Formula, Symmetry, Functional, Hole mass (harmonic mean over directions) [m_e]
BeAlSiPN₂, Cc, r2SCAN+D3(BJ), 0.849